Compound, Symmetry, Theory, Remark, Result
Bi(0001) grown on SrMg₂As₂(0001), -, r²SCAN+rVV10, this method failed a lab check: work of separation, separation work 0.458 J/m2
Ag7PSe6, P213, r2SCAN, -, E_hull 0.0 meV per atom; cohesion energy 2.93 eV atom⁻¹; mass per unit volume 6.59 g cm⁻³